Computed values

Compound  Space group  Theory  Result
Hf6In5Sb  Cmmm  PET-OMat-S (machine-learned potential)  unit-cell volume 523.6 Å³; number of atoms in the cell 24
Co6CuAg  Pmm2  EAM (force field)  unit-cell volume 96.58 Å³; number of atoms in the cell 8
F12 Li1 Na1 Sb2  R-3m  PET-OMat-S (machine-learned potential)  unit-cell volume (hexagonal axes) 827.9 Å³; number of formula units Z 3
O28 Si8 W1 Y7  P1  DFT (r2SCAN)  unit-cell volume (Z = 1) 558.4 Å³
Cl1 O3 Rb1  R3m  DFT (r2SCAN)  unit-cell volume (hexagonal axes) 259.8 Å³; number of atoms in the cell 15
Co1 Fe1 Ni2 Si8  Cm  GFN1-xTB (tight binding)  unit-cell volume (Z = 2) 343.0 Å³
F7 Fe3 Li3 O1  Cc  DFT (r2SCAN)  unit-cell volume 615.4 Å³; number of formula units Z 4; volume per atom 10.99 Å³
N15 O4 Ta4 Ti13  P-3m1  DFT (r2SCAN)  unit-cell volume (36 atoms) 365.0 Å³
NaSbSSe  R3m  PET-OMAD-S+D3(BJ) (machine-learned potential)  unit-cell volume (hexagonal axes) 271.4 Å³; number of atoms in the cell 12
half-Heusler ZrCoBi  -  DFT (PBEsol)  unit-cell volume 231.5 Å³; number of atoms in the cell 12; volume per atom 19.29 Å³
N2 Sr3  P-3m1  DFT (r2SCAN)  unit-cell volume (5 atoms) 125.5 Å³
Bi1 O4 Pa1  R-3m  DFT (r2SCAN)  unit-cell volume (hexagonal axes, Z = 3) 248.0 Å³
Al1 Au1 Hf1  F-43m  DFT (r2SCAN)  unit-cell volume 242.7 Å³; number of atoms in the cell 12
rock-salt GeSe  Fm-3m  DFT (PBE)  unit-cell volume 181.3 Å³; number of atoms in the cell 8
Ru2OsIr  Pmm2  DFT (r2SCAN)  unit-cell volume (Z = 1) 55.16 Å³; volume per atom 13.79 Å³
Ca2Tc2CP2  C2/m  DFT (r2SCAN)  unit-cell volume 247.2 Å³; number of formula units Z 2
Ag2 Y1 Zr1  Amm2  PET-MAD-S 1.6 (machine-learned potential)  unit-cell volume (Z = 2) 176.9 Å³
Rb1 Te2 Y1  R-3m  r2SCAN+rVV10  unit-cell volume (hexagonal axes, 12 atoms) 441.6 Å³
Bi1 Ge2 Sb1 Se1 Te4  Cm  DFT-LDA  unit-cell volume (18 atoms) 532.5 Å³
Hg1 Se1 Te1 Zn1  P3m1  DFT (PBEsol)  unit-cell volume (4 atoms) 113.5 Å³
Hg4 Se3 Te1  P3m1  SevenNet-0 (machine-learned potential)  unit-cell volume (8 atoms) 259.0 Å³
Gd1 Si2  P6/mmm  DFT (PBE)  unit-cell volume (3 atoms) 58.29 Å³
Se1 Sn3  Pmm2  r2SCAN+rVV10  unit-cell volume (Z = 1) 109.2 Å³
As2 K2 S6 Sn1  P-3  DFT (r2SCAN)  unit-cell volume 284.6 Å³; number of formula units Z 1